Simulation summary

Calculations on triclinic Ba(AsF6)2 [P1] with r2SCAN+rVV10 and r2SCAN yield an electron–LO-phonon coupling constant α_e of 5.67 and an average ħω_LO of 34 meV.

Calculations on arsenopyrite FeAsS with r²SCAN yield an electron–LO-phonon coupling constant α_e of 0.411, an electron polaron binding energy of 19 meV, an electron polaron effective mass of 2.8 m₀ and an average ħω_LO of 47 meV.

With r²SCAN, we obtain for monoclinic Ba3WO6 [P21/c] an electron–LO-phonon coupling constant α_e of 2.93, an electron polaron binding energy of 176 meV, an electron polaron effective mass of 1.5 m₀ and an average ħω_LO of 58 meV.

With r²SCAN, we obtain for Li2BeSiO4 [C2221] an electron–LO-phonon coupling constant α_e of 2.01, an electron polaron binding energy of 206 meV, an electron polaron effective mass of 0.85 m₀, a dimensionless Fröhlich hole–phonon coupling constant of 4.25, a hole polaron binding energy of 454 meV and a polaron mass for holes of 7.7 m₀.

Calculations on defect chalcopyrite ZnAl2Te4 with r2SCAN+rVV10 and r2SCAN yield an electron–LO-phonon coupling constant α_e of 0.414, an electron polaron binding energy of 13 meV, an electron polaron effective mass of 0.37 m₀, a dimensionless Fröhlich hole–phonon coupling constant of 0.551, a hole polaron binding energy of 17 meV and a polaron mass for holes of 0.63 m₀.

Calculations on monoclinic Ga7BN8 [Cm] with r²SCAN yield an electron–LO-phonon coupling constant α_e of 0.524, an electron polaron binding energy of 48 meV, an electron polaron effective mass of 0.25 m₀, a dimensionless Fröhlich hole–phonon coupling constant of 1.33, a hole polaron binding energy of 124 meV and a polaron mass for holes of 2.2 m₀.

Calculations on cubic Cs2Sr2(CO3)3 [I213] with r²SCAN yield an electron–LO-phonon coupling constant α_e of 9.64, a dimensionless Fröhlich hole–phonon coupling constant of 18.5 and an average ħω_LO of 27 meV.

With r2SCAN+rVV10 and r2SCAN, we obtain for hexagonal Zn2In2S5 [P63mc] an electron–LO-phonon coupling constant α_e of 0.477, an electron polaron binding energy of 16 meV and an electron polaron effective mass of 0.18 m₀.

With r²SCAN, we obtain for hexagonal Na3Ca3InP4 [P63mc] an electron–LO-phonon coupling constant α_e of 1.07, an electron polaron binding energy of 36 meV, an electron polaron effective mass of 0.46 m₀, a dimensionless Fröhlich hole–phonon coupling constant of 1.31, a hole polaron binding energy of 44 meV and a polaron mass for holes of 0.61 m₀.

Calculations on SrBi3CuS6 [Pmc21] with r²SCAN yield an electron–LO-phonon coupling constant α_e of 1.35, an electron polaron binding energy of 34 meV, an electron polaron effective mass of 0.55 m₀ and an average ħω_LO of 25 meV.

With r²SCAN, we obtain for orthorhombic Ba5(BO3)3(CN) [C2221] an electron–LO-phonon coupling constant α_e of 17.2, a dimensionless Fröhlich hole–phonon coupling constant of 7.94 and an average ħω_LO of 41 meV.

Calculations on monoclinic RbLiSO4 [P21/c] with r²SCAN yield an electron–LO-phonon coupling constant α_e of 4.60, an electron polaron binding energy of 180 meV, an electron polaron effective mass of 1.8 m₀, a dimensionless Fröhlich hole–phonon coupling constant of 20.1 and an average ħω_LO of 37 meV.

With r2SCAN+rVV10 and r2SCAN, we obtain for rhombohedral ZnInAsSe [R3m] an electron–LO-phonon coupling constant α_e of 0.173, an electron polaron binding energy of 4.8 meV, an electron polaron effective mass of 0.068 m₀, a dimensionless Fröhlich hole–phonon coupling constant of 0.419, a hole polaron binding energy of 12 meV and a polaron mass for holes of 0.45 m₀.

Calculations on tetragonal ordered Ba0.8Sr0.2F2 [I4/m] with r²SCAN yield an electron–LO-phonon coupling constant α_e of 3.97, an electron polaron binding energy of 182 meV, an electron polaron effective mass of 1.3 m₀ and an average ħω_LO of 43 meV.

With r2SCAN+rVV10 and r2SCAN, we obtain for C4H8Cl2GeO2 [C2/c] an electron–LO-phonon coupling constant α_e of 4.46, an electron polaron binding energy of 125 meV, a dimensionless Fröhlich hole–phonon coupling constant of 5.54 and an average ħω_LO of 26 meV.

Calculations on monoclinic AgMgGaSe3 [Cm] with r2SCAN+rVV10 and r2SCAN yield an electron–LO-phonon coupling constant α_e of 0.373, an electron polaron binding energy of 12 meV, an electron polaron effective mass of 0.16 m₀, a dimensionless Fröhlich hole–phonon coupling constant of 1.07, a hole polaron binding energy of 35 meV and a polaron mass for holes of 1.2 m₀.

With r²SCAN, we obtain for orthorhombic SrSc2O4 [Cmcm] an electron–LO-phonon coupling constant α_e of 2.34, an electron polaron binding energy of 181 meV, an electron polaron effective mass of 1.3 m₀, a dimensionless Fröhlich hole–phonon coupling constant of 5.13, a hole polaron binding energy of 416 meV and an average ħω_LO of 75 meV.

Calculations on orthorhombic Ba(OH)2·H2O [Pmc21] with r2SCAN+rVV10 and r2SCAN yield an electron–LO-phonon coupling constant α_e of 2.96, an electron polaron binding energy of 158 meV, an electron polaron effective mass of 0.94 m₀ and an average ħω_LO of 51 meV.

With r²SCAN, we obtain for YAgS2 [P3m1] an electron–LO-phonon coupling constant α_e of 1.72, an electron polaron binding energy of 63 meV, an electron polaron effective mass of 1.4 m₀ and an average ħω_LO of 36 meV.

Calculations on monoclinic Mg(IO3)2 [P21] with r²SCAN yield an electron–LO-phonon coupling constant α_e of 3.01, an electron polaron binding energy of 197 meV, a dimensionless Fröhlich hole–phonon coupling constant of 4.51 and a hole polaron binding energy of 302 meV.

With r²SCAN, we obtain for rhombohedral Tl6TeO6 [R-3] an electron–LO-phonon coupling constant α_e of 2.40, an electron polaron binding energy of 78 meV, an electron polaron effective mass of 1.5 m₀ and an average ħω_LO of 31 meV.

Calculations on CaGa4O7 [Pmn21] with r²SCAN yield an electron–LO-phonon coupling constant α_e of 2.97, an electron polaron binding energy of 125 meV, an electron polaron effective mass of 0.69 m₀ and an average ħω_LO of 41 meV.

Calculations on rhombohedral RbYS2 [R-3m] with r2SCAN+rVV10 and r2SCAN yield an electron–LO-phonon coupling constant α_e of 1.94, an electron polaron binding energy of 73 meV, an electron polaron effective mass of 0.83 m₀, a dimensionless Fröhlich hole–phonon coupling constant of 2.33, a hole polaron binding energy of 87 meV and a polaron mass for holes of 1.4 m₀.

Calculations on BiB2O4F [P32] with r²SCAN yield an electron–LO-phonon coupling constant α_e of 4.55, an electron polaron binding energy of 282 meV and an average ħω_LO of 58 meV.

Calculations on Na2WO4 [Fd-3m] with r²SCAN yield an electron–LO-phonon coupling constant α_e of 7.77, a dimensionless Fröhlich hole–phonon coupling constant of 7.39 and an average ħω_LO of 53 meV.

Calculations on Cu2WS4 [P-42m] with r2SCAN+rVV10 and r2SCAN yield an electron–LO-phonon coupling constant α_e of 0.165, an electron polaron binding energy of 7.7 meV, an electron polaron effective mass of 1.1 m₀, a dimensionless Fröhlich hole–phonon coupling constant of 0.169, a hole polaron binding energy of 7.8 meV and a polaron mass for holes of 1.1 m₀.

Calculations on rhombohedral Ba2MgC6O6N6 [R-3] with r²SCAN yield an electron–LO-phonon coupling constant α_e of 4.46, an electron polaron binding energy of 220 meV, an electron polaron effective mass of 5.5 m₀, a dimensionless Fröhlich hole–phonon coupling constant of 9.66 and an average ħω_LO of 46 meV.

With r²SCAN, we obtain for trigonal Cs2PtF6 [P-3m1] an electron–LO-phonon coupling constant α_e of 12.9 and an average ħω_LO of 21 meV.

With r²SCAN, we obtain for cubic MgNbRuIn [F-43m] an electron–LO-phonon coupling constant α_e of 0.263, an electron polaron binding energy of 7.7 meV, an electron polaron effective mass of 0.48 m₀, a dimensionless Fröhlich hole–phonon coupling constant of 0.300, a hole polaron binding energy of 8.8 meV and a polaron mass for holes of 0.67 m₀.

Calculations on orthorhombic BaAl2O4 [Ama2] with r²SCAN yield an electron–LO-phonon coupling constant α_e of 3.13, an electron polaron binding energy of 149 meV, an electron polaron effective mass of 0.90 m₀, a dimensionless Fröhlich hole–phonon coupling constant of 6.17 and an average ħω_LO of 46 meV.

With r2SCAN+rVV10 and r2SCAN, we obtain for trigonal HgO [P3221] an electron–LO-phonon coupling constant α_e of 2.71, an electron polaron binding energy of 102 meV, a dimensionless Fröhlich hole–phonon coupling constant of 2.21, a hole polaron binding energy of 83 meV, a polaron mass for holes of 2.5 m₀ and an average ħω_LO of 36 meV.

With r²SCAN, we obtain for monoclinic Sc4N2Se3 [C2/m] an electron–LO-phonon coupling constant α_e of 1.41, an electron polaron binding energy of 67 meV, an electron polaron effective mass of 1.1 m₀ and an average ħω_LO of 47 meV.